When the Dy0.6Al0.4O1.5/InP interface is calculated with r2SCAN (remark: a learned potential made the glass; this method failed its lab check), the volumetric mass density of the gate dielectric is 6.412 g/cm3 and the insulator ε∞ is 3.357. When the SrTiO3/AlGaAs2 interface is calculated with r2SCAN (remark: a learned potential made the glass; this method failed its lab check), the volumetric mass density of the gate dielectric is 3.831 g/cm3 and the insulator ε∞ is 3.481. When the Zr0.9P0.1O2.05/4H-SiC interface is calculated with r2SCAN (remark: a learned potential made the glass), the volumetric mass density of the gate dielectric is 4.773 g/cm3 and the insulator ε∞ is 4.103. When the Nd0.9In0.1O1.5/Ge interface is calculated with r2SCAN (remark: a learned potential made the glass; this method failed its lab check), the volumetric mass density of the gate dielectric is 6.586 g/cm3 and the insulator ε∞ is 4.141. We ran r2SCAN on amorphous Hf0.6Dy0.4O1.8 on 4H-SiC (remark: a learned potential made the glass) and found that its volumetric mass density of the gate dielectric is 8.644 g/cm3 and its insulator ε∞ is 3.955.